DFT results

1. film of hexagonal Mg(10-10) on rutile IrO₂(110): r2SCAN+rVV10 work per unit area to separate the interface into two free surfaces 3.57 J/m^2, shortest interatomic distance across the interface 1.93 Å, CPD -2.39 eV
2. tetragonal Ba1 La2 O5 Pt1 in P4/mbm, oxygen vacancy, 2b site (0, 0, 0.5), under growth conditions most favorable to the defect: r2SCAN with HSE06 band edges (remark: further charges may be stable) defect formation enthalpy with the Fermi energy at midgap 1.94 eV
3. hexagonal B1 Fe1 Ta1 in P-62m, (10-10) facet: r²SCAN surface energy per unit area 3.49 J/m^2
4. triclinic tetrasodium silicate in P-1, absolute temperature 300 K: r²SCAN force from third-order IFCs as % of that from second-order IFCs at classical thermal displacements 17, four-phonon percentage of the total scattering rate of heat-carrying phonons 12, coherence contribution to lattice thermal conductivity in percent 20
5. C14 Laves phase DyOs₂: r²SCAN resistivity × MFP, worst axis 12.4 ×10⁻¹⁶ Ω m²
6. hexagonal As4 Br1 K1 O6 in P6/mmm: r2SCAN+rVV10 mn* parallel to the (001) plane 0.76 mₑ, electron effective mass along [001] 1.4 mₑ
7. monoclinic Li4 Mn3 O8 in C2/m: r2SCAN+U modulus of rigidity (G) 77 GPa, Young's modulus 188 GPa
8. tetragonal Ga3 Ir4 La2 Zn1 in P-4m2: r²SCAN mean La Bader volume 20.5 Å³, mean Ir Bader volume 23.5 Å³, mean Zn Bader volume 13.4 Å³, mean Ga Bader volume 13.3 Å³
9. monoclinic Cl6 Pu1 Rb1 Ti1 in C2/c: r2SCAN+U+rVV10 effective density of states for holes at room temperature 6e+20 per cm³, energy offset ΔE to the next same-spin valence band 0.00 eV
10. orthorhombic ordered W₃Te₀.₅S₁.₅ in Amm2: rVV10 N(E) within ~0.2 eV of EF 0.715 states/eV per atom
11. hexagonal Ag1 S2 V1 in P-6m2: r2SCAN with spin–orbit coupling magnetocrystalline anisotropy constant 0.0080 MJ/m³, E_MCA 0.0035 meV per magnetic atom
12. triclinic La(H₂PO₂)₃·H₂O in P-1: r2SCAN and r2SCAN+rVV10 εs 5.9
13. monoclinic Cs1 K1 S3 V1 in C2/m: r2SCAN+rVV10 pressure coefficient of the band gap dE_g/dP -41.9 meV/GPa, calculated derivative of the band gap with respect to ln V 0.91 eV, calculated logarithmic volume derivative of the minimum direct bandgap 0.35 eV, bulk modulus B 21.8 GPa
14. hexagonal As2 In2 Sr1 in P6₃/mmc, absolute temperature 600 K: r2SCAN+rVV10 frequency at 50% cumulative lattice thermal conductivity for 100 nm grains 57 cm-1, frequency at 90% cumulative lattice thermal conductivity for 100 nm grains 120 cm-1
15. monoclinic Cu1 O8 S2 Zn1 in P2₁/c, absolute temperature 300 K: r²SCAN intragranular κ_lat along the a axis (grain size 100 nm) 1.9 W/(m·K), κL ∥ b (within one 100 nm grain) 2.4 W/(m·K), c-axis lattice thermal conductivity of a single 100 nm grain 2.4 W/(m·K)
16. rhombohedral Ag2 Mg4 Pd1 in R-3m: HSE06 (remark: doubtful: it includes the strain energy of another functional's geometry) E_f -0.34 eV atom⁻¹
17. NaNi(SO4)2 in P-3: HSE06 calculated energy gap 1.15 eV
18. trigonal La1 Mg1 Ni2 Zn2 in P-3m1: PBEsol (remark: without LO-TO splitting) top zone-centre optical mode 274 cm-1
19. monoclinic Ag1 Br6 Os1 Rb1 in C2: HSE06 calculated smallest direct gap 1.38 eV
20. monoclinic Bi2 O13 P4 in C2/c, (001) facet, BiO termination above 2 O: r²SCAN offset of occupied surface levels above the VB edge 0.19 eV, unoccupied surface-state depth (Ec − Ess) 0.16 eV, azimuthally averaged tensile surface stress 0.2 N/m
21. AlB2-type hafnium diboride in P6/mmm: r²SCAN compressive thermal stress along a per unit temperature rise in a fixed cell at room temperature 3.7 MPa/K, temperature derivative of thermal pressure in the b direction at room temperature 3.7 MPa/K, thermal pressure coefficient along the c axis at room temperature 3.8 MPa/K
22. Sc12Cu6Sn in Im-3: r²SCAN cell volume per atom 20.2 Å^3/atom
23. a-Si–N–H (55 at.% Si, 8 at.% N and 37 at.% H, ρ = 2.264 g/cm³): r2SCAN+rVV10 (remark: a learned potential made the glass) Cahill-Pohl minimum thermal conductivity at room temperature 1.3 W/(m·K), glass-limit thermal conductivity from Cahill's formula for T ≫ ΘD 1.6 W/(m·K), longitudinal acoustic (LA) sound velocity vLA 7.37 km/s, transverse sound velocity 4.04 km/s
24. tetragonal Ge1 Hg1 O4 Rb2 in I-4: r²SCAN E_hull 24 meV per atom, cohesive energy Ec 3.65 eV atom⁻¹, crystal density 5.85 g cm⁻³, E_form (SOC) -1.498 eV atom⁻¹
25. rhombohedral Al4 As4 Se1 Zn1 in R3m, absolute temperature 600 K: r²SCAN lattice thermal conductivity κL in the a direction 12 W/(m·K), κL,b 12 W/(m·K), lattice thermal conductivity along the c axis 6.8 W/(m·K)
26. CaEu(OH)2Br2 in P3m1: r2SCAN shifted to the HSE06 gap E_onset (direct absorption, α = 1/μm) 3.35 eV, calculated absorption edge offset above Eg 0.71 eV, E_onset (direct absorption, α = 10/μm) 3.42 eV, α_dir(589 nm) 0.00 per μm, ideal PCE at 0.5 μm absorber thickness (direct transitions only) 2.2 %
27. monoclinic Hf1 O7 Si2 Sn1 in C2, conduction-band electrons: HSE06 with spin–orbit coupling Seebeck coefficient (1e+18 cm⁻³ doping, 900 K) -679 μV/K, Seebeck coefficient (1e+19 cm⁻³ doping, 900 K) -481 μV/K, Seebeck coefficient (1e+20 cm⁻³ doping, 900 K) -286 μV/K, Seebeck coefficient (1e+21 cm⁻³ doping, 900 K) -114 μV/K
28. orthorhombic B3 C2 Nb4 in Cmcm, (010) facet, NbC termination above NbC and Nb: r²SCAN surface energy per unit area 1.57 J/m^2
29. Lu2CH2 in P-3m1: r²SCAN DOS(EF) 0.081 per eV per atom
30. orthorhombic Cd3 S1 Te2 in Imm2, carriers: holes: PBEsol, with the gap widened to HSE06's high-frequency dielectric constant with the band gap corrected to the HSE06 value 6.8, static relative permittivity εr with the bandgap opened to match HSE06 10.6
31. Sr2Rh3CuAs4 in P-4m2: r²SCAN n(As 4p) per atom summed over filled states 3.8, barycentre of the filled part of the As 4p band referenced to the Fermi energy -3.80 eV
32. a-AlHfSiZrOxNy (Al:Hf:Si:Zr = 35:24:24:17, O:N = 91:9): r2SCAN+rVV10 (remark: a learned potential made the glass) mass per unit volume 5.170 g cm⁻³, Young's modulus 122.495 GPa, average cation coordination number 5.079, mean bond distance 1.937 Å, energy of formation from the elements -3.131 eV atom⁻¹